Computed values

When cesium mercury ruthenium chloride (CsHgRuCl6) (space group P312) is calculated with r²SCAN+rVV10, the magnetic moment is 0.00 μB per formula unit.